Simulation summary

- Gd4Ru6O19 in I23: r²SCAN N_5d(E_F) of Gd in states/(eV·Gd atom) 0.023, N_4f(E_F) of Gd in states/(eV·Gd atom) 0.008, N_4d(E_F) of Ru in states/(eV·Ru atom) 0.67, N_2p(E_F) of O in states/(eV·O atom) 0.071
- Y5AlS4 in I4/m: r²SCAN N_4d(E_F) of Y in states/(eV·Y atom) 0.45, N_3p(E_F) of Al in states/(eV·Al atom) 0.29, N_3p(E_F) of S in states/(eV·S atom) 0.059
- Mn3Al5 in Cmmm: r²SCAN N_3d(E_F) of Mn in states/(eV·Mn atom) 0.57, N_3p(E_F) of Al in states/(eV·Al atom) 0.14
- RuFe₂Mn in #139: r²SCAN N_3d(E_F) of Mn in states/(eV·Mn atom) 0.53, N_3d(E_F) of Fe in states/(eV·Fe atom) 0.75, N_4d(E_F) of Ru in states/(eV·Ru atom) 0.88
- Zn₃Ni₂Zr₂ in #12: r²SCAN N_4d(E_F) of Zr in states/(eV·Zr atom) 0.94, N_3d(E_F) of Ni in states/(eV·Ni atom) 0.35, N_3d(E_F) of Zn in states/(eV·Zn atom) 0.012
- PtIr₂Mg₈ in #71: r²SCAN N_5d(E_F) of Ir in states/(eV·Ir atom) 0.45, N_5d(E_F) of Pt in states/(eV·Pt atom) 0.13
- CuHoGe in #186: r²SCAN N_5d(E_F) of Ho in states/(eV·Ho atom) 0.24, N_3d(E_F) of Cu in states/(eV·Cu atom) 0.052, N_4s(E_F) of Ge in states/(eV·Ge atom) 0.003, N_4p(E_F) of Ge in states/(eV·Ge atom) 0.074
- PtPd₉La₃B₂ in #164: r²SCAN N_5d(E_F) of La in states/(eV·La atom) 0.38, N_4f(E_F) of La in states/(eV·La atom) 0.043, N_4d(E_F) of Pd in states/(eV·Pd atom) 0.12, N_5d(E_F) of Pt in states/(eV·Pt atom) 0.31, N_2p(E_F) of B in states/(eV·B atom) 0.38
- Sc12In3Sn in P4/mmm: r²SCAN N_3d(E_F) of Sc in states/(eV·Sc atom) 0.74, N_5s(E_F) of In in states/(eV·In atom) 0.008, N_5p(E_F) of In in states/(eV·In atom) 0.29, N_5s(E_F) of Sn in states/(eV·Sn atom) 0.006, N_5p(E_F) of Sn in states/(eV·Sn atom) 0.27
- MnLaSi in #129: r²SCAN N_5d(E_F) of La in states/(eV·La atom) 0.48, N_4f(E_F) of La in states/(eV·La atom) 0.045, N_3d(E_F) of Mn in states/(eV·Mn atom) 0.26, N_3p(E_F) of Si in states/(eV·Si atom) 0.095
- In₃Zr₅Se in #193: r²SCAN N_4d(E_F) of Zr in states/(eV·Zr atom) 0.93, N_5s(E_F) of In in states/(eV·In atom) 0.004, N_5p(E_F) of In in states/(eV·In atom) 0.17, N_4p(E_F) of Se in states/(eV·Se atom) 0.089
- Y₁₀Si₁₇ in #44: r²SCAN N_4d(E_F) of Y in states/(eV·Y atom) 0.31, N_3p(E_F) of Si in states/(eV·Si atom) 0.10